{"formula": "Ti4ON4", "sg": "I4/m", "xc": "a learned potential, quasi-harmonic to first order, on a structure that the potential relaxed and DFT didn't", "α_c (300 K, MLIP) [×10⁻⁶ K⁻¹]": 5.4}